Computed values

formula; space group; functional; unit-cell volume [Å³]; number of atoms in the cell
Cd2 Nb2 O7; Fd3̄m; r2SCAN meta-GGA; 1121; 88